First-principles data

With r²SCAN+rVV10, we obtain for IrSbTe₄ (P2₁) a computed bandgap of 0.38 eV. With r2SCAN, we obtain for PuCr₄S₈ (R-3m) a computed bandgap of 0.00 eV. Calculations on WZnO₄ (P2/c) (uniaxially strained by -1% along [001]) with HSEsol yield a computed bandgap of 4.37 eV. Calculations on W₃O₇F (Cmmm) with HSE06 yield a computed bandgap of 0.00 eV.